Simulation summary

Task: estimate the GGA-PBEsol result for Ba3AsP2 (space group No. 189) (carriers: electrons, per-atom: 0.1).
Answer: superconducting temperature with 0.1 electrons per atom 1.2 K, superconducting temperature by anisotropic theory with 0.1 electrons per atom 2.3 K, electron-phonon coupling λ with 0.1 electrons per atom 0.48 and logarithmic mean energy of the phonons that couple with 0.1 electrons per atom 11.6 meV